Calculated properties

Calculations on sodium vanadium oxyphosphate (P2$_{1}$/c, no. 14) with r²SCAN+U shifted to the HSE06 gap yield a refractive index at long wavelengths of 1.87, an electronic permittivity of 3.48, a refractive index at 589 nm of 1.91, a birefringence at long wavelengths of 0.264, a birefringence at 589 nm of 0.296 and a Abbe number of 25. Calculations on Mg$_{2}$FeO$_{3}$ (Cm, no. 8) with r²SCAN+U shifted to the HSE06 gap yield a refractive index at long wavelengths of 1.87, an electronic permittivity of 3.48, a refractive index at 589 nm of 1.90, a birefringence at long wavelengths of 0.022, a birefringence at 589 nm of 0.033 and a Abbe number of 31. Measurements on Mg2FeO3 (phase not stated) find a refractive index of 1.95 (at 589 nm).